1. tetragonal Ta-Nb-Rh compound TaNb2Rh3 [P4/mmm]: v2-sregTM DOS within ~0.2 eV of EF 0.811 states/eV per atom
2. Cs2RbCrO4 [C2]: r²SCAN+U EFG Vzz (Cs) 13.5 ×10²¹ V/m², EFG asymmetry (Cs) 0.77, unsigned quadrupole coupling constant (QCC) of Cs 1.12 MHz, highest NQR transition frequency for Cs 0.224 MHz, EFG Vzz (Rb) -3.99 ×10²¹ V/m², EFG asymmetry (Rb) 0.05
3. rhombohedral palladium telluride (Pd3Te2) [R32]: r²SCAN+rVV10 magnetic moment 0.00 μB per atom
4. trigonal lithium barium indium fluoride (LiBaInF6) [P-31c]: r2SCAN effective mass of conduction electrons within the a–b plane 0.62 m_e, electron effective mass along c 0.65 m_e
5. monoclinic Mn-Ni compound MnNi3 [C2/m]: r2SCAN magnetic moment 1.44 μB per atom [observed: MnNi3 (Cu3Au type (L1_2), Pm-3m): saturation moment per atom 1.02 μB]
6. orthorhombic strontium yttrium oxide (SrY2O4) [Cmcm], interstitial yttrium: DD-RSH-CAM (2+/3+) charge transition level above the VBM 5.62 eV, (2+/3+) charge transition level below the CBM 0.54 eV
7. orthorhombic Mn-Co compound MnCo [Cmmm]: r2SCAN formation energy from the elements -0.16 eV per atom
8. monoclinic cesium rubidium neptunium selenide (Cs3RbNp2Se6) [C2/m]: r²SCAN+rVV10 nearest-neighbour bond length d(Np–Se) 2.67 Å, nearest-neighbour bond length d(Rb–Se) 3.31 Å, nearest-neighbour bond length d(Cs–Se) 3.43 Å
9. tetragonal Zr4Nb4SiGe3 [I4mm]: PET-MAD-S 1.6 (machine-learned potential) elastic constant C11 268.4 GPa, elastic constant C12 52.35 GPa, elastic constant C13 67.61 GPa, elastic constant C33 289.0 GPa, elastic constant C44 71.74 GPa
10. monoclinic iron hafnium zirconium sulfide (FeHfZrS5) [P2_1/m]: r²SCAN+rVV10 largest atomic magnetic moment 3.37 μB, saturation magnetic polarisation Js 0.00 T, E(lowest non-FM order) − E(FM) -93 meV per magnetic atom
11. monoclinic rubidium silver copper bromide (RbAgCuBr6) [Cm]: r²SCAN+rVV10 nearest-neighbour bond length d(Cu–Br) 2.35 Å, nearest-neighbour bond length d(Ag–Br) 2.50 Å, nearest-neighbour bond length d(Rb–Br) 3.52 Å
12. Y2Cu3Ga [Imm2]: r2SCAN electronic DOS at the Fermi energy 0.73 per eV per atom
13. orthorhombic Mn-Fe-Ga compound Mn2FeGa3 [Cmce]: r2SCAN average Bader charge of Mn 0.34 e, average Bader charge of Fe 0.07 e, average Bader charge of Ga -0.25 e
14. orthorhombic strontium scandium selenide (SrSc2Se4) [Cmcm]: r²SCAN+rVV10 mh* (∥ c) 0.40 m_e, hole effective mass along the b axis 1.1 m_e, effective mass of holes in the a direction 1.4 m_e
15. Rb2TeBr4 [I4/mmm], on the lattice of Rb2SeBr4: r2SCAN theoretical Eg 2.04 eV
16. Ac2BiIrO8 [P-1], at 300 K: r2SCAN v_median of heat carriers along the axis of largest κ 1.9 km/s, median phonon scattering time for heat-carrying modes in the direction of best heat conduction 17 ps
17. monoclinic La-Ag-In compound La3AgIn3 [C2/m]: r2SCAN average Bader charge of La 1.36 e, average Bader charge of Ag -0.88 e, average Bader charge of In -1.07 e
18. Ba3Sc4O9 [R-3]: r2SCAN electron band mass 1.81 m_e
19. C10H9Cl2NO3 [P-1]: r²SCAN+rVV10 cell volume per atom 10.5 Å^3/atom
20. monoclinic Ca-Au-Ga compound Ca6AuGa [P2_1/m]: r2SCAN cell volume per atom 33.2 Å^3/atom
21. triclinic cobalt manganese oxide (Co2MnO6) [P-1]: r²SCAN+U+rVV10 shifted to the HSE06 gap refractive index extrapolated to infinite wavelength 2.75, electronic dielectric constant 7.56, n(589 nm) 3.07, zero-frequency electronic birefringence Δn(0) 0.664, birefringence value (Δn) at λ = 589 nm 0.852, direct absorption onset at α = 1 μm⁻¹ 2.67 eV
22. tetragonal scandium chromium tantalum oxide (ScCrTaO6) [P4_2nm]: HSE06 theoretical Eg 1.72 eV
23. monoclinic molybdenum arsenide (Mo2As3) [C2/m]: r2SCAN ε2^inter(3 eV) 18, ε2^inter(5 eV) 16
24. rhombohedral lead magnesium oxide (PbMgO3) [R3c]: r2SCAN EFG Vzz (O) 9.10 ×10²¹ V/m², EFG asymmetry (O) 0.46, unsigned quadrupole coupling constant (QCC) of O 5.63 MHz, highest NQR transition frequency for O 1.63 MHz
25. BaWO4 (001) [I4_1/a] contacted by CuTe (001) [Pmmn]: r²SCAN+rVV10 with HSE06 band edges (remark: this method failed a lab check: a barrier's change between two metals on one substrate) n-type Schottky barrier 2.96 eV, p-type Schottky barrier 3.26 eV
26. triclinic K4NiP2S8 [P-1]: HSE06 volumetric mass density 2.178 g/cm3, mean NN distance 2.355 Å, lattice parameter a 6.518 Å, b lattice parameter 6.945 Å, c-axis lattice parameter 9.152 Å, mean bond length between the Ni site and its 4 nearest neighbours 2.216 Å
27. orthorhombic potassium cadmium fluoride (KCd2F5) [Immm]: HSE06 lattice parameter a 3.531 Å, b lattice parameter 5.706 Å, c-axis lattice parameter 11.91 Å, volumetric mass density 4.968 g/cm3, mean NN distance 2.329 Å, minimum nearest-neighbour distance 2.180 Å
28. rhombohedral TeSe2 [R-3m]: r²SCAN+D3(BJ) cell volume per atom 28.0 Å^3/atom
29. hexagonal rubidium sodium lutetium oxide (RbNaLu2O4) [P6_3/mmc]: r2SCAN magnetic moment 0.00 μB per atom
30. orthorhombic calcium titanium oxide (Ca3Ti2O7) [Cmc2_1], aluminum-for-titanium substitution: r²SCAN with HSE06 band edges emission FWHM at 300 K for electron capture in charge state 0 0.69 eV
31. tetragonal Co-Ni-Ga compound CoNiGa2 [P4/mmm], 1:1 superlattice: PBEsol+DMFT largest lasting magnetic moment of any d shell in the paramagnetic regime 0.186 μB, maximum equal-time d-shell moment 1.376 μB, quasiparticle mass enhancement 1.350
32. orthorhombic C2H5O5P [P2_12_12_1]: r²SCAN+rVV10 E above hull 110 meV/atom, energy of cohesion 4.61 eV per atom, volumetric mass density 2.04 g/cm3